Q: What does SevenNet-l3i5 (machine-learned potential) give for double perovskite Ba2CaMoO6?
A: The volume of the conventional unit cell (40 atoms) is 614.6 Å³ and the volume per atom is 15.37 Å³.

Task: estimate the PBEsol result for Ti2CuAl (I4/mmm).
Answer: volume of the conventional unit cell 117.4 Å³ and number of atoms in the cell 8

Task: estimate the SevenNet-l3i5 (machine-learned potential) result for Ti2HfRh3 (P4/mmm).
Answer: volume of the conventional unit cell (6 atoms) 95.11 Å³ and volume per atom 15.85 Å³

Q: What does MACE-MPA-0 (machine-learned potential) give for Sc3Co2Si4 (C2/m)?
A: The volume of the conventional unit cell is 275.5 Å³, the number of formula units Z is 2 and the volume per atom is 15.30 Å³.